First-principles data

Task: estimate the DFT (r2SCAN) result for BaCaB12 in Fm-3m.
Answer: real part of the dielectric function at 633 nm 12 and ε_2 at 633 nm 0.36